DFT results

Formula & Symmetry & Theory & Remark & Result \\
\hline
copper germanium telluride & Cc, no. 9 & r2SCAN & - & volume of the unit cell (24 atoms) 643.4 Å³; volume per atom 26.81 Å³ \\
AcIn₂LaSe₄ & P2/m, no. 10 & r²SCAN+rVV10 & - & cell volume V (Z = 1) 259.0 Å³ \\
Hg₄MgSeTe₄ & Imm2, no. 44 & PBEsol & - & cell volume 657.3 Å³; number of formula units Z 2 \\
Hg₂PbTe₃ & P3̄m1, no. 164 & r2SCAN & - & unit cell volume (Z = 1) 181.4 Å³; volume per atom 30.24 Å³ \\
ordered Cd₀.₈Hg₀.₂S₀.₂Se₀.₈ & R3m, no. 160 & HSE06 & - & unit-cell volume (hexagonal axes) 850.9 Å³; number of atoms in the cell 30 \\
ordered PbTe₀.₇₅S₀.₂₅ & Pm3̄m, no. 221 & PBEsol & - & volume of the conventional unit cell (8 atoms) 253.3 Å³ \\
LiO₃W & Pm3̄m, no. 221 & PBE+U & - & unit-cell volume (5 atoms) 58.85 Å³ \\
CoPt₃ & P4/nmm, no. 129 & PET-OMat-S (machine-learned potential) & - & cell volume V (Z = 2) 116.0 Å³ \\
C₄H₂O₄Pb & P2₁/c, no. 14 & r²SCAN+rVV10 & - & cell volume (44 atoms) 510.4 Å³; volume per atom 11.60 Å³ \\
barium metavanadate & C222, no. 21 & r2SCAN & - & unit-cell volume (Z = 6) 851.6 Å³; volume per atom 15.77 Å³ \\
LiNSeTh & R3̄m, no. 166 & r2SCAN & - & cell volume (hexagonal axes, Z = 6) 459.3 Å³ \\
ordered Mg₀.₅Zn₀.₅LaIn & Immm, no. 71 & PBEsol & - & unit cell volume (12 atoms) 317.8 Å³ \\
Pt3Pd3Ag3AlIn2 & Cmm2 & PET-OMat-S (machine-learned potential) & - & unit-cell volume (Z = 2) 401.3 Å³ \\
C₂TiW & P31m, no. 157 & rev-vdW-DF2 & - & unit-cell volume 134.8 Å³; number of atoms in the cell 12 \\
BiLaO₆SrZr & R3, no. 146 & vdW-DF2 & - & cell volume (hexagonal axes) 514.5 Å³; number of atoms in the cell 30; volume per atom 17.15 Å³ \\
H₂NpRuSb & Cmcm, no. 63 & r2SCAN & - & unit cell volume 280.0 Å³; number of formula units Z 4; volume per atom 14.00 Å³ \\
Al₈Co₂Fe & Immm, no. 71 & PBEsol & not the ground state & volume of the conventional unit cell 296.5 Å³; number of formula units Z 2 \\
Mo₄Nb₂NiW & P4/mmm, no. 123 & PET-MAD-S 1.6 (machine-learned potential) & - & conventional cell volume 125.3 Å³; number of atoms in the cell 8 \\
AgFSeSr & P4/nmm, no. 129 & r2SCAN & - & unit cell volume 161.4 Å³; number of formula units Z 2 \\
CoINiSb & P3m1, no. 156 & PBEsol & - & cell volume 70.49 Å³; number of atoms in the cell 4 \\
FePt₄Zn & P4/mmm, no. 123 & r2SCAN & - & cell volume V (Z = 1) 86.74 Å³ \\
β′-AgMg & - & PBEsol & - & volume of the unit cell (2 atoms) 35.37 Å³ \\
AgK₃O₈P₂ & C2/m, no. 12 & r2SCAN & - & volume of the unit cell (Z = 2) 398.7 Å³ \\
Co₄FePt₄ & I4/mmm, no. 139 & PET-OMat-S (machine-learned potential) & - & unit cell volume (18 atoms) 237.7 Å³; volume per atom 13.20 Å³ \\